DFT results

crystal  space group  functional  result
Rb3LiTl2I6  C2/m  r²SCAN+rVV10  mean Bader basin volume V_Bader of Rb 30.3 Å^3; mean Bader basin volume V_Bader of Li 4.9 Å^3; mean Bader basin volume V_Bader of Tl 34.0 Å^3; mean Bader basin volume V_Bader of I 57.1 Å^3
cubic CaS(100)/monoclinic La2Si2O7(001) junction  -  r²SCAN+rVV10 with HSE06 band edges  VBM of CaS relative to La2Si2O7 2.04 eV; CBM of CaS relative to La2Si2O7 -1.52 eV
Pt2AlTe6  P-31m, no. 162  r²SCAN+D4  theoretical energy band gap 0.00 eV
GaCr(BO3)2  R-3  r²SCAN+U  largest atom-resolved magnetic moment 2.48 μB; μ0M 0.41 T; energy of the lowest non-ferromagnetic order relative to the ferromagnetic state 1 meV per magnetic atom
AlPS2Se2  C2, no. 5  r²SCAN+D3(BJ)  low-frequency dielectric constant 7.7
tetragonal SrNb4O6(001)/body-centered cubic Ag3PO4(100) interface  -  r²SCAN+rVV10  shortest distance across the interface 2.31 Å; potential step due to the interface dipole -4.71 eV
LaIr2B2C  I4/mmm, no. 139  r2SCAN meta-GGA  rigidity modulus 79.4 GPa; Young's modulus (Y) 213 GPa; Poisson coefficient 0.34; density 11.7 g/cm³; B 227 GPa; universal anisotropy index A^U 0.77
Sr3Ag4Sn4  Immm  r2SCAN meta-GGA  E_form -0.46 eV per atom